r2SCAN+U predicts that tavorite-type NaFe(SO$_4$)F has a field gradient Vzz (S) of 0.34 ×10²¹ V/m², a field gradient's asymmetry (S) of 0.82, a quadrupole coupling size (S) of 0.576 MHz, a highest NQR line (S) of 0.318 MHz, a field gradient Vzz (F) of 7.23 ×10²¹ V/m² and a field gradient's asymmetry (F) of 0.54.

r2SCAN meta-GGA predicts that monoclinic Ti$_5$Ta$_5$Mo$_2$ (space group C2/m) has a shear modulus of 56.5 GPa, a Young's modulus of 153 GPa, a Poisson ratio of 0.35, a density of 10.8 g/cm³, a hydrostatic bulk modulus of 168 GPa and a universal anisotropy index of 0.20.

r2SCAN meta-GGA predicts that AlB2-type MnB$_2$ has a thermal pressure at 300 K (a) of 4.3 MPa/K, a thermal pressure at 300 K (b) of 4.3 MPa/K and a thermal pressure at 300 K (c) of 4.4 MPa/K.

HSE06 hybrid DFT predicts that TlGaF6 (space group R-3) has a lowest optical phonon at the zone centre (negative if imaginary) of 110.8 cm⁻¹.

r2SCAN meta-GGA gives orthorhombic Er$_3$GaS$_6$ (space group Cmc2$_1$) (calculated at 300 K) a lattice thermal conductivity within one 100 nm grain (a) of 2.0 W/(m K), a lattice thermal conductivity within one 100 nm grain (b) of 1.6 W/(m K) and a lattice thermal conductivity within one 100 nm grain (c) of 2.1 W/(m K).

DFT (PBEsol) gives Sr2ZnGeN (space group P21/m) an energy of formation of -0.6 eV/atom.

r2SCAN meta-GGA predicts that orthorhombic ordered Ba$_{0.2}$Sr$_{0.2}$Ca$_{0.6}$ (space group Cmcm) has an energy above hull of 30 meV/atom, a cohesive energy of 1.99 eV/atom and a density of 2.31 g/cm³.

r2SCAN+rVV10 gives orthorhombic RbGeCl$_5$ (space group Imm2) an energy above hull of 120 meV/atom, a cohesive energy of 3.03 eV/atom and a density of 2.39 g/cm³.

r2SCAN meta-GGA gives CoRuAl2 (space group Fm-3m) (remark: metallic, and in good metals electrons carry most of the heat) an electronic thermal conductivity by Wiedemann Franz at 300 K of 220 W/(m K), a bulk over shear modulus of 1.44, a longitudinal sound speed of 7.03 km/s, a transverse sound speed of 4.22 km/s, a mean sound speed of 4.67 km/s, a Debye temperature of 600 K and a minimum lattice thermal conductivity of 1.6 W/(m K).

r2SCAN+rVV10 with HSE06 band edges gives Fe$_\text{As}$ in orthorhombic InAsS$_3$ (space group Pnma) a zero phonon line (electron capture at charge +1) of 1.03 eV, a relaxation energy (electron capture at charge +1) of 0.56 eV, a mean phonon energy (electron capture at charge +1) of 32 meV, a classical barrier to nonradiative capture (electron capture at charge +1) of 0.10 eV, an emission peak if radiative (electron capture at charge +1) of 0.47 eV and an emission width at 300 K (electron capture at charge +1) of 0.42 eV.

DFT (PBEsol) predicts that the (100) surface of KNaSmTaO5 (space group P4/nmm) (8.5 Å film) has a mean distance to the nearest neighbour of 2.076 Å and a shortest distance between two atoms of 1.808 Å.

r2SCAN+rVV10 predicts that amorphous C$_{79}$B$_{12}$H$_9$ (ρ = 2.801 g/cm³) (remark: a learned potential made the glass; the glass is under strong stress; this method failed its lab check; its conductivities tend to be low) has a Allen-Feldman thermal conductivity at 300 K of 2.03 W/(m K) and a thermal diffusivity at 300 K of 0.969 mm²/s.

HSE06 + spin-orbit coupling predicts that p-type conduction in orthorhombic Sr$_2$ZnSbP (space group Cmc2$_1$) has a highest power factor over relaxation time (300 K) of 2.9 ×10¹⁰ W/(m K² s), a highest power factor over relaxation time (600 K) of 7.9 ×10¹⁰ W/(m K² s) and a highest power factor over relaxation time (900 K) of 14 ×10¹⁰ W/(m K² s).

HSE06 hybrid DFT gives trigonal Cd$_2$OSe (space group P3m1) (pressurized to 1 GPa) a volume of 22 Å³/atom.

PET-OMAD-S (machine-learned potential) gives monoclinic GaGe$_3$C$_3$N (space group Pm) a shear modulus (Hill average) of 135.1 GPa, a Young's modulus (Hill average) of 322.1 GPa, a Poisson's ratio (Hill average) of 0.193, a Vickers hardness (empirical estimate) of 20.39 GPa, a longitudinal speed of sound in a polycrystal of 7.719 km/s and a transverse speed of sound in a polycrystal of 4.763 km/s.

r2SCAN+U+rVV10 predicts that Ti<sub>2</sub>IBr<sub>2</sub>Cl (space group Pmn2<sub>1</sub>) has an energy above hull of 16 meV/atom, a density of 4.01 g/cm³ and a formation energy with spin-orbit coupling of -1.435 eV/atom.

r2SCAN meta-GGA predicts that orthorhombic La$_2$Cu$_2$Sn(061) (space group Cmmm) has a surface energy of 0.9 J/m2.

HSE06 hybrid DFT predicts that Cs2Ag2ZrSe4 (space group C222) (C222 order with 50% unlike pairs) has an energy relative to the C222 order with 100% unlike pairs of 46.37 meV/atom.

r2SCAN meta-GGA predicts that orthorhombic Rb$_2$SOF$_4$ (space group Cmcm) (remark: elastically unstable) has an elastic constant (C11) of 56.5 GPa, an elastic constant (C12) of 19.2 GPa, an elastic constant (C13) of 22.2 GPa, an elastic constant (C22) of 28.4 GPa, an elastic constant (C23) of 18.9 GPa and an elastic constant (C33) of 52.2 GPa.

r2SCAN meta-GGA gives C on N's site in amorphous Hf2Si2O5N2 (mean over sites, Fermi level at the valence band's top, against graphite and N2 molecules) (remark: the same calculation in HSE06 failed its lab check in oxides; a learned potential made the glass) a formation energy (charge +2) of 2.58 eV, a formation energy (charge +1) of 3.37 eV, a formation energy (charge 0) of 4.23 eV and a formation energy (charge -1) of 5.44 eV.

r2SCAN+U+rVV10 shifted to the HSE06 gap predicts that triclinic RbZn$_2$MnCl$_8$ (space group P$\bar{1}$) has a refractive index at long wavelengths of 2.05, an electronic permittivity of 4.21, a refractive index at 589 nm of 1.94, a birefringence at long wavelengths of 0.327, a birefringence at 589 nm of 0.451 and an onset of direct absorption at 1 per μm of 1.28 eV.

PBEsol+DMFT at 600 K with U = 6 eV, J = 0.93 eV and a fixed double counting gives Ca3Ni7C2 (space group R-3m) (u: 6.0, j: 0.93, double counting: fixed, bands: pbesol, kelvin: 600) a magnetic ions' share of the states at the poorer edge of the gap by DMFT, taken as 0 if there is no gap or a wide band sets it of 0.00 %.

r2SCAN + spin-orbit coupling predicts that p-type conduction in rhombohedral HgGa$_4$P$_4$Se (space group R3m) (remark: The undoped crystal's own electrons and holes change the coefficient by 10 μV/K or more up to 10¹⁸ per cm³ at 900 K, and the second set's often at heavier doping and lower temperature too. Those values hang on the gap, and on giving electrons and holes the same relaxation time. r2SCAN usually makes a gap too narrow. HSE06 gives these bands a gap of 1.53 eV) has a highest power factor over relaxation time (300 K) of 3.3 ×10¹⁰ W/(m K² s), a highest power factor over relaxation time (600 K) of 9.7 ×10¹⁰ W/(m K² s) and a highest power factor over relaxation time (900 K) of 17 ×10¹⁰ W/(m K² s).

HSE06 hybrid DFT predicts that monoclinic Cu$_2$HgSiSeS$_2$Te (space group Cm) (uniaxial strain ∥ [100]: -1.5%, transverse dimensions constant) has a lowest optical phonon at the zone centre (negative if imaginary) of 20.15 cm⁻¹.

SevenNet-0 (machine-learned potential) predicts that rhombohedral Ru$_3$NiSi$_4$ (space group R3) (remark: without LO-TO splitting) has a top optical phonon of 321 cm-1.

r2SCAN with HSE06 band edges predicts that Al$_\text{Sn}$ in trigonal BiSnSbO$_6$ (space group P$\bar{3}$1c) (under the most favorable growth conditions for the defect) (remark: further charges may be stable) has a formation energy with Fermi level at valence band top (charge 0) of 1.50 eV and a formation energy with Fermi level at valence band top (charge -1) of 1.72 eV.

HSE06 hybrid DFT gives tetragonal K$_2$CaYbP$_2$ (space group P$\bar{4}$m2) a calculated least direct gap of 1.65 eV, a calculated band gap with spin-orbit coupling of 1.04 eV and a calculated least direct gap with spin-orbit coupling of 1.10 eV.

DFT (PBEsol) predicts that tetragonal In$_2$GaAsSb$_2$ (space group P$\bar{4}$m2) (pressurized to 6 GPa) has a lowest optical phonon at the zone centre (negative if imaginary) of 16.27 cm⁻¹.

r2SCAN meta-GGA gives Pb3(B3O7)(NO3) (space group Pnma) a nearest neighbours (N–O) of 1.25 Å, a nearest neighbours (B–O) of 1.36 Å and a nearest neighbours (Pb–O) of 2.29 Å.

r2SCAN meta-GGA predicts that hexagonal Ca$_3$In (space group P6$_3$/mmc) has a mean Bader charge (In) of -2.88 e.

r2SCAN meta-GGA predicts that Ba2Ir2As2N (space group P-1) has a mean Bader basin volume (Ba) of 26.2 Å³, a mean Bader basin volume (Ir) of 22.4 Å³, a mean Bader basin volume (As) of 24.1 Å³ and a mean Bader basin volume (N) of 12.4 Å³.

r2SCAN meta-GGA predicts that orthorhombic La$_6$Ag$_5$Al (space group Cmmm) has a plasma frequency of 3.03 eV, a rms Fermi velocity of 3.51 ×10⁵ m/s, a resistivity times mean free path of 20.7 ×10⁻¹⁶ Ω m², a lowest plasma frequency of 3.00 eV, a highest plasma frequency of 3.08 eV and a resistivity times mean free path along best axis of 19.5 ×10⁻¹⁶ Ω m².